First-principles data

Q: What does BEEF-vdW give for Nb2MoRu4Ag in P4/mmm?
A: The unit cell volume (Z = 1) is 125.8 Å³ and the volume per atom is 15.72 Å³.

Task: estimate the r2SCAN+rVV10 result for WCo₂ in C2/m.
Answer: unit cell volume 141.3 Å³ and number of atoms in the cell 12

Task: estimate the r2SCAN+D3 result for Be(NH₂)₂ in Ibam.
Answer: unit cell volume 202.2 Å³ and number of atoms in the cell 28

Q: What does MACE-MPA-0 (machine-learned potential) give for Ba2BiNbO6 in C2/m?
A: The unit cell volume (Z = 2) is 328.4 Å³.